Computed values

[r2SCAN+rVV10] Pd3V2S8 [P-3m1], at 300 K: 50% thermal conductivity accumulation frequency at 100 nm grain size = 37 cm-1, 90% thermal conductivity accumulation frequency at 100 nm grain size = 157 cm-1
[r2SCAN+U] orthorhombic Mg₂NiO₃ [Immm], evaluated at temperature T = 600 K: 50% thermal conductivity accumulation frequency at 100 nm grain size = 164 cm-1, 90% thermal conductivity accumulation frequency at 100 nm grain size = 404 cm-1
[r2SCAN meta-GGA] MgCdSi2As4 [I-4], at 300 K: 50% thermal conductivity accumulation frequency at 100 nm grain size = 58 cm-1, 90% thermal conductivity accumulation frequency at 100 nm grain size = 149 cm-1
[r2SCAN+rVV10] CaMg2SbAs [P3m1], at 300 K: 50% thermal conductivity accumulation frequency at 100 nm grain size = 70 cm-1, 90% thermal conductivity accumulation frequency at 100 nm grain size = 133 cm-1
[r2SCAN meta-GGA] tetragonal BaAg₂O₄ [I4₁/a], evaluated at temperature T = 300 K: 50% thermal conductivity accumulation frequency at 100 nm grain size = 64 cm-1, 90% thermal conductivity accumulation frequency at 100 nm grain size = 143 cm-1
[r2SCAN meta-GGA] tetragonal Zn₂GeS₄ [I4̄2m], evaluated at temperature T = 600 K: 50% thermal conductivity accumulation frequency at 100 nm grain size = 56 cm-1, 90% thermal conductivity accumulation frequency at 100 nm grain size = 88 cm-1
[r2SCAN meta-GGA] monoclinic Sr₂Al(CO₃)F₅ [P2₁/c], evaluated at temperature T = 300 K: 50% thermal conductivity accumulation frequency at 100 nm grain size = 50 cm-1, 90% thermal conductivity accumulation frequency at 100 nm grain size = 146 cm-1
[r2SCAN meta-GGA] rhombohedral CdPdF₆ [R3̄], evaluated at temperature T = 300 K: 50% thermal conductivity accumulation frequency at 100 nm grain size = 42 cm-1, 90% thermal conductivity accumulation frequency at 100 nm grain size = 126 cm-1
[r2SCAN meta-GGA] Cu2GaAlS4 [I-4], at 300 K: 50% thermal conductivity accumulation frequency at 100 nm grain size = 51 cm-1, 90% thermal conductivity accumulation frequency at 100 nm grain size = 95 cm-1
[r2SCAN+rVV10] orthorhombic SiSeS [Cmmm], evaluated at temperature T = 300 K: 50% thermal conductivity accumulation frequency at 100 nm grain size = 92 cm-1, 90% thermal conductivity accumulation frequency at 100 nm grain size = 368 cm-1
[r2SCAN meta-GGA] rhombohedral Sr₃YRhO₆ [R3̄c], evaluated at temperature T = 600 K: 50% thermal conductivity accumulation frequency at 100 nm grain size = 85 cm-1, 90% thermal conductivity accumulation frequency at 100 nm grain size = 245 cm-1
[r2SCAN+rVV10] tetragonal AuAlSe₂ [P4₂/m], evaluated at temperature T = 600 K: 50% thermal conductivity accumulation frequency at 100 nm grain size = 36 cm-1, 90% thermal conductivity accumulation frequency at 100 nm grain size = 169 cm-1
[r2SCAN+rVV10] orthorhombic BaAu₂GeS₄ [I222], evaluated at temperature T = 300 K: 50% thermal conductivity accumulation frequency at 100 nm grain size = 34 cm-1, 90% thermal conductivity accumulation frequency at 100 nm grain size = 73 cm-1
[r2SCAN meta-GGA] tetragonal dialuminum trisulfide [I4₁/amd], evaluated at temperature T = 600 K: 50% thermal conductivity accumulation frequency at 100 nm grain size = 76 cm-1, 90% thermal conductivity accumulation frequency at 100 nm grain size = 212 cm-1
[r2SCAN+rVV10] hexagonal palladium(IV) oxide [P6₃mc], evaluated at temperature T = 600 K: 50% thermal conductivity accumulation frequency at 100 nm grain size = 154 cm-1, 90% thermal conductivity accumulation frequency at 100 nm grain size = 288 cm-1
[r2SCAN+rVV10] rhombohedral RbPrSe₂ [R3̄m], evaluated at temperature T = 300 K: 50% thermal conductivity accumulation frequency at 100 nm grain size = 58 cm-1, 90% thermal conductivity accumulation frequency at 100 nm grain size = 135 cm-1
[r2SCAN meta-GGA] Ba2ZnMoO6 [Fm-3m], at 600 K: 50% thermal conductivity accumulation frequency at 100 nm grain size = 85 cm-1, 90% thermal conductivity accumulation frequency at 100 nm grain size = 375 cm-1
[r2SCAN meta-GGA] rhombohedral Ba₃SrRhO₆ [R3̄c], evaluated at temperature T = 600 K: 50% thermal conductivity accumulation frequency at 100 nm grain size = 63 cm-1, 90% thermal conductivity accumulation frequency at 100 nm grain size = 199 cm-1
[r2SCAN+rVV10] rhombohedral KSmTe₂ [R3̄m], evaluated at temperature T = 300 K: 50% thermal conductivity accumulation frequency at 100 nm grain size = 55 cm-1, 90% thermal conductivity accumulation frequency at 100 nm grain size = 110 cm-1
[r2SCAN+rVV10] orthorhombic Ca₂ZrSe₄ [Pbam], evaluated at temperature T = 300 K: 50% thermal conductivity accumulation frequency at 100 nm grain size = 59 cm-1, 90% thermal conductivity accumulation frequency at 100 nm grain size = 171 cm-1
[r2SCAN meta-GGA] hexagonal Sr₂CuZn₂P₃ [P6₃/mmc], evaluated at temperature T = 300 K: 50% thermal conductivity accumulation frequency at 100 nm grain size = 80 cm-1, 90% thermal conductivity accumulation frequency at 100 nm grain size = 127 cm-1
[r2SCAN+rVV10] cubic Ag₃TaS₄ [P4̄3m], evaluated at temperature T = 300 K: 50% thermal conductivity accumulation frequency at 100 nm grain size = 23 cm-1, 90% thermal conductivity accumulation frequency at 100 nm grain size = 50 cm-1
[r2SCAN meta-GGA] tetragonal BeZnSi₂P₄ [I4̄], evaluated at temperature T = 600 K: 50% thermal conductivity accumulation frequency at 100 nm grain size = 96 cm-1, 90% thermal conductivity accumulation frequency at 100 nm grain size = 229 cm-1
[r2SCAN+U] rhombohedral MnIn₂TiO₆ [R3], evaluated at temperature T = 300 K: 50% thermal conductivity accumulation frequency at 100 nm grain size = 77 cm-1, 90% thermal conductivity accumulation frequency at 100 nm grain size = 175 cm-1
[r2SCAN+rVV10] tungstenite (tungsten(IV) sulfide) [P6₃/mmc], evaluated at temperature T = 600 K: 50% thermal conductivity accumulation frequency at 100 nm grain size = 110 cm-1, 90% thermal conductivity accumulation frequency at 100 nm grain size = 153 cm-1
[r2SCAN+U] rhombohedral MgMn₂(BO₃)₂ [R3̄], evaluated at temperature T = 600 K: 50% thermal conductivity accumulation frequency at 100 nm grain size = 91 cm-1, 90% thermal conductivity accumulation frequency at 100 nm grain size = 403 cm-1
[r2SCAN meta-GGA] PdSnF6 [P-31c], at 300 K: 50% thermal conductivity accumulation frequency at 100 nm grain size = 55 cm-1, 90% thermal conductivity accumulation frequency at 100 nm grain size = 140 cm-1
[r2SCAN+rVV10] tetragonal Ba₂Ca₂BiAsO [I4mm], evaluated at temperature T = 300 K: 50% thermal conductivity accumulation frequency at 100 nm grain size = 58 cm-1, 90% thermal conductivity accumulation frequency at 100 nm grain size = 207 cm-1
[r2SCAN meta-GGA] monoclinic trihafnium tetranitride [C2/m], evaluated at temperature T = 300 K: 50% thermal conductivity accumulation frequency at 100 nm grain size = 112 cm-1, 90% thermal conductivity accumulation frequency at 100 nm grain size = 252 cm-1
[r2SCAN meta-GGA] trigonal AgZnIrF₆ [P3̄1c], evaluated at temperature T = 300 K: 50% thermal conductivity accumulation frequency at 100 nm grain size = 43 cm-1, 90% thermal conductivity accumulation frequency at 100 nm grain size = 148 cm-1
[r2SCAN+rVV10] monoclinic AgAuSe [P2₁], evaluated at temperature T = 300 K: 50% thermal conductivity accumulation frequency at 100 nm grain size = 30 cm-1, 90% thermal conductivity accumulation frequency at 100 nm grain size = 151 cm-1
[r2SCAN+rVV10] monoclinic HfSnSe₄ [C2/m], evaluated at temperature T = 300 K: 50% thermal conductivity accumulation frequency at 100 nm grain size = 40 cm-1, 90% thermal conductivity accumulation frequency at 100 nm grain size = 106 cm-1